triclinic C14H14F3NO2 (P-1, triclinic)
functional: r2SCAN+rVV10
calculated band gap: 4.52 eV

trigonal NaTl3(SeO4)2 (P-3m1, trigonal)
functional: HSE
calculated band gap: 4.54 eV

bowieite (Rh2S3)
functional: MS2
calculated band gap: 0.92 eV
observed: band gap 0.8 eV (orthorhombic, thermal gap)

Sn2Si3Ge3 (Pm), +2% uniaxial strain along [001]
functional: ωB97X
calculated band gap: 4.83 eV